DFT results

compound, symmetry, system, theory, remark, result
Cu2CoBr4, "I-42m, tetragonal", -, r2SCAN+U+rVV10 shifted to the HSE06 gap, -, n_o(589 nm) 2.16; refractive index along the c axis at 589 nm 2.24
Ca2NBr, R-3m, holes, HSE06 with spin–orbit coupling, "The holes are so heavy that they may hop rather than move in bands, which the calculation assumes", "Seebeck coefficient (1e+18 cm⁻³ doping, 900 K) 936 μV/K; Seebeck coefficient (1e+19 cm⁻³ doping, 900 K) 738 μV/K; Seebeck coefficient (1e+20 cm⁻³ doping, 900 K) 540 μV/K; Seebeck coefficient (1e+21 cm⁻³ doping, 900 K) 341 μV/K"
Nb3MoRu2, Cmmm, -, HISS, -, density of electronic states g(E) within roughly 0.2 eV on either side of the Fermi level 0.326 states/eV per atom
monolayer HfSe2 on Mg(0001), -, -, r2SCAN+rVV10, -, energy per unit area to separate the interface into unrelaxed slabs 0.529 J/m2; interlayer distance 2.695 Å; WF of the contact 3.934 eV; vacuum level change (sheet-covered minus bare surface) 0.926 eV
Nb2O5(100) (C2/c)/CsO(011) (Immm), -, -, r2SCAN+rVV10, -, work of separation per unit area 0.45 J/m2; closest atomic contact across the interface 3.10 Å; potential step due to the interface dipole 3.04 eV
AlIn2BNP3, "Cm, monoclinic", -, DFT-r2SCAN, -, highest Γ-point phonon frequency of the simulation cell 834.8 1/cm; enthalpy of mixing ΔH_mix from the Cm end members Al3BNP3 and In3BNP3 -44.51 meV per atom
BaSrMnTeO6, "F-43m, cubic", -, DFT-r2SCAN, not the ground state; doubtful: the cell and its end members may not have kept one structure, enthalpy of mixing ΔH_mix from the Fm-3m end members Ba2MnTeO6 and Sr2MnTeO6 6.163 meV per atom
Sr5Mg3, "P4/mmm, tetragonal", -, DFT-r2SCAN, -, interband ε_2 at 0.5 eV 51; interband ε_2 at 0.75 eV 23; interband ε_2 at 1 eV 18; interband ε_2 at 1.25 eV 17; interband ε_2 at 1.5 eV 10; interband ε_2 at 2 eV 4.3